| formula | space group | case | method | remark | result |
|---|---|---|---|---|---|
| chalcopyrite zinc silicon diarsenide | - | - | r2SCAN+rVV10 | - | shear modulus 49 GPa; Young's modulus 121 GPa |
| Sr7Ru2O12 | Pbam | - | GGA-PBEsol | - | formation energy -2.30 eV per atom |
| a-Si40N40O20 | - | Sn_Si center | HSE | this method failed its lab check in oxides; a learned potential made the glass; the carrier often lies away from the defect | standard deviation over sites of the transition level above valence band (+1/0) 0.30 eV |
| Ti3Sn5S12 | Pm | (001) surface, ending in S over Sn and S, from the bulk band edges | r2SCAN+rVV10 | - | surface ionization energy 5.16 eV |
| Ta4W | R-3m | uniaxially strained by -1.5% along [11-20] | GGA-PBEsol | - | lowest optical phonon at the zone centre (negative if imaginary) 130.0 cm⁻¹ |
| Ba2CdS3 | Pnma | Cl_S center (site 1 of 3), 1 out of 24 | GGA-PBEsol | - | computed widest gap near the Fermi level 2.004 eV; computed gap between filled and empty levels 0.000 eV |
| SrAuZn | Pnma | - | r²SCAN | - | absorption of a small sphere in water (400 to 700 nm) 21 μm²/μm³; absorption of a small sphere in water (700 to 1350 nm) 7.7 μm²/μm³ |
| RbAlP2 | P212121 | - | r²SCAN | - | density 2.75 g/cm³; energy above competing phases 37 meV/atom; cohesive energy 3.42 eV/atom |
| P63/mmc MoS2(0001) on Fmmm Rb2P3(111) | - | - | r2SCAN+rVV10 with HSE06 band edges | - | valence offset (film less substrate) -1.05 eV; conduction offset (film less substrate) -0.963 eV |
| Rb2CuCl4 (rubidium tetrachlorocuprate(II)) | Cmce | - | r2SCANh | - | computed band gap 2.06 eV |
| tetragonal CsPb2Br5 | - | - | r2SCAN+rVV10 | - | energy above hull 0.0 meV/atom; cohesive energy 3.14 eV/atom; density 5.88 g/cm³; formation energy with spin-orbit coupling -1.273 eV/atom |
| Zr4ZnIn | C2/m | - | r²SCAN | - | mean Bader charge (Zr) 0.57 e; mean Bader charge (Zn) -1.07 e; mean Bader charge (In) -1.19 e |